Within DFT (r2SCAN), a boron dopant on a carbon site (BC) in CGe4Si4Sn (I-4m2, no. 119) (1/5 substitution) is found to have a near-Fermi-level density of states (DOS, window half-width ≈ 0.4 eV) of 0.119 states/eV per atom.